crystal	space group	theory	result
K4Cu3(HAsO4)2(AsO4)2	P21/c	r²SCAN+U	mean K Bader volume 19.6 Å3; mean Cu Bader volume 11.1 Å3; mean H Bader volume 1.3 Å3; mean As Bader volume 7.7 Å3; mean O Bader volume 15.8 Å3
SrZn3In9	C2/m, No. 12	r2SCAN meta-GGA	mean Sr Bader volume 22.2 Å3; mean Zn Bader volume 18.9 Å3; mean In Bader volume 26.6 Å3